DFT results

Formula	Symmetry	Theory	Remark	Result
strontium thioaluminate	Cccm, no. 66	DFT (r2SCAN)	-	max. phonon frequency 527 cm-1; ⟨ωph⟩ 252 cm-1; ΘD from the first moment of the phonon DOS 482 K; maximum phonon gap 20 cm-1; zero-point vibrational energy 46.8 meV per atom; cv at 298 K 0.559 J/g·K
C6H5IN2	P-1, no. 2	DFT (LDA)	doubtful: it includes the strain energy of another functional's geometry	formation enthalpy -0.03 eV/atom
La2ZnTiO6	P21/c	HSE06, of the electrons alone, at long wavelengths	-	birefringence Δn 0.029; refractive index 2.167
RbZnScF6	Imma, no. 74	DFT (r2SCAN)	-	mean atoms-in-molecules (AIM) charge on Rb 0.94 e; mean atoms-in-molecules (AIM) charge on Zn 1.53 e; mean atoms-in-molecules (AIM) charge on Sc 2.25 e; mean atoms-in-molecules (AIM) charge on F -0.79 e
Hf2ZrCo	P4/mmm	DFT (r2SCAN)	-	Hf–Co nearest-neighbor distance 2.76 angstrom; Hf–Zr nearest-neighbor distance 3.15 angstrom
K3I2Br	P-3m1, no. 164	r2SCAN, without spin-orbit coupling, over all directions	-	effective mass of electrons 0.38 mₑ
SnGe8Si3	Pmm2, no. 25	DFT (r2SCAN)	-	formation enthalpy 0.04 eV/atom
Pt3Al2	I4/mmm, no. 139	DFT (r2SCAN)	-	Pt–Al nearest-neighbor distance 2.53 angstrom
amorphous Zr51La26Ti12Si11 oxide	-	r2SCAN+rVV10	a learned potential made the glass	density 5.20 g cm⁻³
AuNi2In	F222	vdW-DF-cx	-	average volume per atom 14.4 Å^3/atom
Ga5Al3As8	P-4, no. 81	hybrid DFT (HSE06)	-	calculated Eg 1.81 eV
InGaPSb	R3m	DFT (PBEsol)	doubtful: it includes the strain energy of another functional's geometry	formation enthalpy -0.06 eV/atom